{"formula": "InZr3S6", "sg": "P21/m", "xc": "r2SCAN meta-GGA", "distance to the convex hull [meV atom⁻¹]": 76, "E_coh [eV/atom]": 5.26, "DOS(EF) [per eV per atom]": 0.40, "unenhanced Sommerfeld coefficient γ [mJ/(mol K²)]": 9.5, "D_calc [g cm⁻³]": 4.46}
{"formula": "Ta2Ti3Ge", "sg": "R-3m", "xc": "PBEsol+DMFT", "linear specific heat coefficient γ [mJ/(mol K²)]": 20.772}
{"formula": "amorphous Al38Si28Sr20Hf14 oxynitride with 22% N", "xc": "r²SCAN+rVV10", "remark": "a learned potential made the glass", "phonon contribution to the entropy at 300 K [k_B per atom]": 2.03, "ZPE [meV atom⁻¹]": 85.3}
{"formula": "SnF4", "sg": "I41/a", "xc": "r2SCAN meta-GGA", "CV at 50 K [J/(mol K)]": 14.0, "CV at 100 K [J/(mol K)]": 40.5, "CV at 200 K [J/(mol K)]": 81.5, "CV at 298 K [J/(mol K)]": 100.5, "CV at 600 K [J/(mol K)]": 118.0, "CV at 1000 K [J/(mol K)]": 122.0}
{"formula": "LiRuF6", "sg": "R-3", "xc": "harmonic phonons (r²SCAN, with PBEsol+U's Born charges)", "upper bound over lower bound of the lowest forbidden phonon frequency range (DFT-r2SCAN, 1 if there is none)": 1.44, "r2SCAN zero-point vibrational energy [meV atom⁻¹]": 59.0, "phonon entropy at 298 K calculated with r2SCAN [J/(mol K)]": 184.8, "harmonic heat capacity CV at 298 K (r2SCAN) [J/(mol K)]": 159.2}
{"formula": "NdPd3H4", "sg": "Imm2", "xc": "PET-OMat, harmonic, on a structure that the potential relaxed and DFT didn't", "MLIP ratio of the top to the bottom of the first phonon gap (1 if gapless)": 2.94, "zero-point energy from a machine-learned potential [meV atom⁻¹]": 89.8, "vibrational contribution to the entropy at T = 298 K (ML potential) [J/(mol K)]": 191.2}
{"formula": "La6Pd2C", "sg": "P21/c", "xc": "r2SCAN meta-GGA", "distance to the convex hull [meV atom⁻¹]": 21, "E_coh [eV/atom]": 4.82, "DOS(EF) [per eV per atom]": 0.92, "unenhanced Sommerfeld coefficient γ [mJ/(mol K²)]": 19.53, "D_calc [g cm⁻³]": 6.66}
{"formula": "WMo2", "sg": "Cmmm", "xc": "r2SCAN meta-GGA", "distance to the convex hull [meV atom⁻¹]": 2, "E_coh [eV/atom]": 6.41, "DOS(EF) [per eV per atom]": 0.49, "unenhanced Sommerfeld coefficient γ [mJ/(mol K²)]": 3.48, "D_calc [g cm⁻³]": 13.23, "E_form (SOC) [eV/atom]": 0.002}
{"formula": "ScRh2Sn", "sg": "P4/mmm", "xc": "PBEsol+DMFT", "remark": "doubtful: the result may owe much to the strain of another method's geometry", "linear specific heat coefficient γ [mJ/(mol K²)]": 4.532}
{"formula": "CeMn(AsO4)2", "sg": "I-4m2", "xc": "r²SCAN+U", "S_vib at 50 K [J/(mol K)]": 19, "S_vib at 100 K [J/(mol K)]": 71, "S_vib at 200 K [J/(mol K)]": 174, "S_vib at 298 K [J/(mol K)]": 257, "S_vib at 600 K [J/(mol K)]": 433, "S_vib at 1000 K [J/(mol K)]": 577}
{"formula": "Ca3AgAu3", "sg": "Imm2", "xc": "r2SCAN meta-GGA", "distance to the convex hull [meV atom⁻¹]": 41, "E_coh [eV/atom]": 3.46, "DOS(EF) [per eV per atom]": 0.43, "unenhanced Sommerfeld coefficient γ [mJ/(mol K²)]": 7.07, "D_calc [g cm⁻³]": 7.89, "E_form (SOC) [eV/atom]": -0.694}
{"formula": "Y2NiIr", "sg": "Amm2", "xc": "r2SCAN meta-GGA", "distance to the convex hull [meV atom⁻¹]": 22, "E_coh [eV/atom]": 5.65, "DOS(EF) [per eV per atom]": 0.59, "unenhanced Sommerfeld coefficient γ [mJ/(mol K²)]": 5.52, "D_calc [g cm⁻³]": 8.54, "E_form (SOC) [eV/atom]": -0.635}
{"formula": "Sc2PdSi3", "sg": "P6/mmm", "xc": "r2SCAN meta-GGA", "distance to the convex hull [meV atom⁻¹]": 46, "E_coh [eV/atom]": 5.15, "DOS(EF) [per eV per atom]": 0.46, "unenhanced Sommerfeld coefficient γ [mJ/(mol K²)]": 6.48, "D_calc [g cm⁻³]": 4.52}
{"formula": "TaPd3Zn2", "sg": "P4/mmm", "xc": "r2SCAN meta-GGA", "distance to the convex hull [meV atom⁻¹]": 27, "E_coh [eV/atom]": 4.36, "DOS(EF) [per eV per atom]": 0.37, "unenhanced Sommerfeld coefficient γ [mJ/(mol K²)]": 5.22, "D_calc [g cm⁻³]": 11.94, "E_form (SOC) [eV/atom]": -0.491}
{"formula": "Mn2Te3Se", "sg": "Pm", "xc": "r²SCAN+rVV10", "distance to the convex hull [meV atom⁻¹]": 42, "E_coh [eV/atom]": 3.33, "DOS(EF) [per eV per atom]": 0.41, "unenhanced Sommerfeld coefficient γ [mJ/(mol K²)]": 5.76, "D_calc [g cm⁻³]": 6.35, "E_form (SOC) [eV/atom]": -0.476}
{"formula": "Gd3ZnAlS7", "sg": "P63", "xc": "r2SCAN meta-GGA", "CV at 50 K [J/(mol K)]": 78, "CV at 100 K [J/(mol K)]": 163, "CV at 200 K [J/(mol K)]": 244, "CV at 298 K [J/(mol K)]": 270, "CV at 600 K [J/(mol K)]": 292, "CV at 1000 K [J/(mol K)]": 296}
{"formula": "Lu3TiSn2N2", "sg": "P3m1", "xc": "PBEsol+DMFT", "linear specific heat coefficient γ [mJ/(mol K²)]": 9.280}
{"formula": "Ni2CoSi", "sg": "P21/m", "xc": "r2SCAN meta-GGA", "distance to the convex hull [meV atom⁻¹]": 108, "E_coh [eV/atom]": 4.96, "DOS(EF) [per eV per atom]": 0.77, "unenhanced Sommerfeld coefficient γ [mJ/(mol K²)]": 7.24, "D_calc [g cm⁻³]": 7.99}
{"formula": "VW", "sg": "Fd-3m", "xc": "PBEsol+DMFT", "linear specific heat coefficient γ [mJ/(mol K²)]": 5.722}
{"formula": "Mg4Pd2In3", "sg": "C2/m", "xc": "r2SCAN meta-GGA", "distance to the convex hull [meV atom⁻¹]": 5, "E_coh [eV/atom]": 2.89, "DOS(EF) [per eV per atom]": 0.25, "unenhanced Sommerfeld coefficient γ [mJ/(mol K²)]": 5.31, "D_calc [g cm⁻³]": 6.01}
{"formula": "Pr3Si2S8I", "sg": "C2/c", "xc": "r2SCAN meta-GGA", "S_vib at 50 K [J/(mol K)]": 53, "S_vib at 100 K [J/(mol K)]": 148, "S_vib at 200 K [J/(mol K)]": 309, "S_vib at 298 K [J/(mol K)]": 427, "S_vib at 600 K [J/(mol K)]": 654, "S_vib at 1000 K [J/(mol K)]": 829}
{"formula": "MnP-type VS", "case": "-0.8% [100] uniaxial strain", "xc": "PBEsol+DMFT", "linear specific heat coefficient γ [mJ/(mol K²)]": 7.406}
{"formula": "VMnSe2", "sg": "P-4m2", "xc": "PBEsol+DMFT", "linear specific heat coefficient γ [mJ/(mol K²)]": 38.436}
{"formula": "LuHf2ZrN5", "sg": "Cmcm", "xc": "r²SCAN, harmonic", "upper bound over lower bound of the lowest forbidden phonon frequency range (DFT-r2SCAN, 1 if there is none)": 1, "r2SCAN zero-point vibrational energy [meV atom⁻¹]": 65.1, "phonon entropy at 298 K calculated with r2SCAN [J/(mol K)]": 185.4}
{"formula": "Y6Co2Sn", "sg": "Immm", "xc": "r2SCAN meta-GGA", "distance to the convex hull [meV atom⁻¹]": 33, "E_coh [eV/atom]": 4.44, "DOS(EF) [per eV per atom]": 0.54, "unenhanced Sommerfeld coefficient γ [mJ/(mol K²)]": 11.52, "D_calc [g cm⁻³]": 5.51, "E_form (SOC) [eV/atom]": -0.286}
{"formula": "HfTi4Ru", "sg": "C2/m", "xc": "r2SCAN meta-GGA", "distance to the convex hull [meV atom⁻¹]": 17, "E_coh [eV/atom]": 5.51, "DOS(EF) [per eV per atom]": 0.80, "unenhanced Sommerfeld coefficient γ [mJ/(mol K²)]": 11.40, "D_calc [g cm⁻³]": 7.65, "E_form (SOC) [eV/atom]": -0.282}
{"formula": "TcC3O3Cl", "sg": "I-43m", "xc": "r²SCAN+rVV10", "CV at 50 K [J/(mol K)]": 40.0, "CV at 100 K [J/(mol K)]": 74.4, "CV at 200 K [J/(mol K)]": 115.2, "CV at 298 K [J/(mol K)]": 139.2, "CV at 600 K [J/(mol K)]": 168.0, "CV at 1000 K [J/(mol K)]": 183.2}
{"formula": "Co3CuSe4S4", "sg": "C2/m", "case": "shear strain of +4.5% between the [010] and [100] directions", "xc": "PBEsol+DMFT", "linear specific heat coefficient γ [mJ/(mol K²)]": 10.27}
{"formula": "Sr4Rh", "sg": "Fdd2", "xc": "r2SCAN meta-GGA", "distance to the convex hull [meV atom⁻¹]": 1, "E_coh [eV/atom]": 2.69, "DOS(EF) [per eV per atom]": 0.62, "unenhanced Sommerfeld coefficient γ [mJ/(mol K²)]": 7.25, "D_calc [g cm⁻³]": 3.38}
{"formula": "La2NbPt3Si4", "sg": "P-4m2", "xc": "r2SCAN meta-GGA", "distance to the convex hull [meV atom⁻¹]": 47, "E_coh [eV/atom]": 6.07, "DOS(EF) [per eV per atom]": 0.37, "unenhanced Sommerfeld coefficient γ [mJ/(mol K²)]": 8.7, "D_calc [g cm⁻³]": 9.43, "E_form (SOC) [eV/atom]": -1.062}
{"formula": "WTi2IrO8", "sg": "Cmm2", "xc": "PBEsol+DMFT", "linear specific heat coefficient γ [mJ/(mol K²)]": 7.10}
{"formula": "VNiSi", "sg": "Pnma", "xc": "PBEsol+DMFT", "linear specific heat coefficient γ [mJ/(mol K²)]": 7.935}